trigonal FrRbNaSb (P3̄m1) / r2SCAN+rVV10 / Vzz at the Fr nucleus -1.26 ×10²¹ V/m² / electric field gradient asymmetry η at the francium nucleus 0.00 / Vzz at the Rb nucleus -1.40 ×10²¹ V/m² / electric field gradient asymmetry η at the rubidium nucleus 0.00 / magnitude of the Rb quadrupole coupling constant 4.53 MHz / position of the highest-frequency peak in the rubidium NQR spectrum 2.27 MHz
trigonal calcium astatide (P3̄m1) / r2SCAN+rVV10 / formation energy relative to the convex hull 0.0 meV atom⁻¹ / crystallographic density Dx 5.92 g/cm3 / ΔHf (incl. SOC) -1.433 eV atom⁻¹
rhombohedral Na₃Li₃MnCl₈ (R3̄m) / DFT-HSE06 / computed minimum direct band gap 5.61 eV
hexagonal Sc₅ZrSn₃ (P6₃/mcm) / DFT-r2SCAN / average volume of scandium atoms by Bader partitioning 14.0 Å^3 / average volume of zirconium atoms by Bader partitioning 21.0 Å^3 / average volume of tin atoms by Bader partitioning 37.0 Å^3